DFT results

DFT (r2SCAN) run on orthorhombic perovskite yttrium indium oxide finished: electron effective mass = 0.40 electron masses
hybrid DFT (HSE06) run on rhombohedral Al4C3 (R-3m), Ni on Al's site, site 6c at 0 0 0.29 finished: transition level above valence band (0/-1) = 0.27 eV, transition level below conduction band (0/-1) = 1.89 eV, transition level above valence band (-1/-2) = 1.35 eV, transition level below conduction band (-1/-2) = 0.81 eV
r²SCAN+rVV10 run on melt-quenched amorphous GaGeSe (atomic ratio Ga:Ge:Se = 24:34:42) (remark: a learned potential made the glass; its conductivities tend to be high) finished: Cahill-Pohl minimum thermal conductivity at 300 K = 0.47 W/(m K), Cahill-Pohl minimum thermal conductivity at high temperature = 0.49 W/(m K), longitudinal speed of sound = 3.50 km/s, transverse speed of sound = 1.99 km/s
DFT (r2SCAN) run on ScAlN2 (Pmc21) finished: vibrational free energy (50 K) = 83 meV/atom, vibrational free energy (100 K) = 83 meV/atom, vibrational free energy (200 K) = 78 meV/atom, vibrational free energy (298 K) = 67 meV/atom, vibrational free energy (600 K) = 2 meV/atom, vibrational free energy (1000 K) = -139 meV/atom